Calculations on CrRh (R-3m) with RPA@PBEsol (remark: not the ground state; doubtful: it includes the strain energy of another functional's geometry) yield a relative total energy (Pmma phase taken as zero) of 135.4 meV atom⁻¹.